DFT results

Compound & Symmetry & Method & Remark & Result \\
\hline
AuCd & P4/mmm & HSE06 hybrid DFT & doubtful: it relaxed to a cell whose proportions differ from the given one's by over 8% & unit-cell volume (Z = 1) 37.88 Å³; volume per atom 18.94 Å³ \\
orthorhombic Th$_2$ZrO$_6$ & Immm, No. 71 & r2SCAN meta-GGA & - & unit cell volume (Z = 2) 241.4 Å³ \\
monoclinic MgCdInCl$_5$ & C2/c, No. 15 & r²SCAN+rVV10 & - & unit cell volume 847.4 Å³; number of atoms in the cell 32 \\
TiPdRhGa & I-4m2 & r²SCAN+SOC & - & cell volume V (Z = 2) 115.0 Å³ \\
trigonal CdS & P3$_1$21, No. 152 & DFT-LDA & doubtful & unit cell volume (Z = 3) 115.3 Å³ \\
trigonal BaRhO$_6$I & P312, No. 149 & MACE-MPA-0 (machine-learned potential) & - & conventional cell volume (Z = 1) 143.5 Å³; volume per atom 15.94 Å³ \\
tetragonal GaAl$_3$N$_2$Sb$_2$ & P$\bar{4}$m2, No. 115 & SCAN+rVV10 & - & volume of the conventional unit cell 143.0 Å³; number of atoms in the cell 8 \\
Nb5In & P4/mmm & r2SCAN meta-GGA & - & conventional cell volume (6 atoms) 111.5 Å³; volume per atom 18.59 Å³ \\
trigonal NaRbTeSe & P3m1, No. 156 & DFT (PBEsol) & - & cell volume 145.9 Å³; number of formula units Z 1; volume per atom 36.48 Å³ \\
trigonal Al$_4$TaC$_4$ & P$\bar{3}$m1, No. 164 & SevenNet-0 (machine-learned potential) & - & conventional cell volume (18 atoms) 208.1 Å³ \\
tetragonal SrPd$_4$P$_2$ & P4$_2$/mnm, No. 136 & r2SCAN meta-GGA & - & unit-cell volume 234.6 Å³; number of atoms in the cell 14 \\
hexagonal Mo$_3$N & P6$_3$22, No. 182 & TM & - & unit cell volume (Z = 2) 105.0 Å³; volume per atom 13.13 Å³ \\
trigonal Lu$_2$S$_2$Te & P$\bar{3}$m1, No. 164 & DFT-LDA & - & unit cell volume 117.7 Å³; number of formula units Z 1 \\
monoclinic KV$_5$Se$_8$ & C2/m, No. 12 & DFT (PBEsol) & - & cell volume V (Z = 2) 518.0 Å³ \\
Cu2SbPS8 & C2 & HSE06+D3(BJ) & - & conventional cell volume (24 atoms) 560.3 Å³ \\
tetragonal BaLaV$_2$O$_5$ & P4/mmm, No. 123 & r2SCAN meta-GGA & - & unit cell volume 120.2 Å³; number of atoms in the cell 9 \\
orthorhombic Ru$_2$NiPtAl$_4$ & Cmmm, No. 65 & SevenNet-l3i5 (machine-learned potential) & - & unit-cell volume (Z = 2) 214.8 Å³ \\
γ-TiAl & - & DFT-LDA & - & unit cell volume (Z = 1) 30.60 Å³; volume per atom 15.30 Å³ \\
LiScO2 & I41/amd & r2SCAN meta-GGA & - & volume of the unit cell (Z = 4) 161.9 Å³; volume per atom 10.12 Å³ \\
orthorhombic IrCu$_6$ & Fmmm, No. 69 & r2SCAN meta-GGA & - & unit cell volume 341.4 Å³; number of formula units Z 4 \\
Rb2SrCuCl5 & Cmc21 & r²SCAN+rVV10 & - & volume of the unit cell (36 atoms) 1026 Å³ \\
Hf2CuZnSi4 & P-4m2 & DFT (PBEsol) & - & unit cell volume 119.9 Å³; number of atoms in the cell 8 \\
cubic TiNbMoIr & F$\bar{4}$3m, No. 216 & r2SCAN meta-GGA & - & volume of the unit cell (Z = 4) 251.4 Å³; volume per atom 15.71 Å³ \\
orthorhombic Ti$_2$TaPd$_3$Ge$_3$ & Amm2, No. 38 & DFT (PBEsol) & - & volume of the unit cell 275.8 Å³; number of atoms in the cell 18 \\
trigonal TiSnTaTe$_6$ & P3m1, No. 156 & HSE06+D3(BJ) & - & unit-cell volume (9 atoms) 237.0 Å³ \\
triclinic ZrTiSn$_2$S$_4$Se$_4$ & P$\bar{1}$, No. 2 & rev-vdW-DF2 & doubtful: it relaxed to a cell whose proportions differ from the given one's by over 8% & volume of the unit cell (12 atoms) 284.4 Å³ \\
β-GaS & P63/mmc & r²SCAN+rVV10 & - & cell volume 172.8 Å³; number of atoms in the cell 8; volume per atom 21.60 Å³ \\
Li2BrCl & P4/mmm & PET-OMat-S+D3(BJ) (machine-learned potential) & - & unit cell volume (4 atoms) 70.92 Å³ \\
wurtzite HgSe & P63mc & AM05 & - & unit cell volume 119.0 Å³; number of atoms in the cell 4 \\
tetragonal BaCaSb & P4/nmm, No. 129 & WC & - & cell volume 213.9 Å³; number of atoms in the cell 6 \\
tetragonal CsCaP & P4/nmm, No. 129 & DFT-LDA & - & unit cell volume 192.2 Å³; number of formula units Z 2 \\
cubic Si$_4$C$_3$Ge & P$\bar{4}$3m, No. 215 & DFT-LDA & - & cell volume (8 atoms) 98.66 Å³ \\